First-principles data

With r²SCAN, we obtain for NaCuSe2 in Pnnm a net magnetic moment of 0.00 μB/atom.